DFT results

[r²SCAN] tetragonal Fe-Pt compound Fe3Pt (space group I4/mmm): conventional cell volume (Z = 4) = 208.3 Å³
[PBE+U] hexagonal Eu-Zn-In compound Eu5Zn5In (space group P-6m2): conventional cell volume = 301.9 Å³, number of formula units Z = 1, volume per atom = 27.45 Å³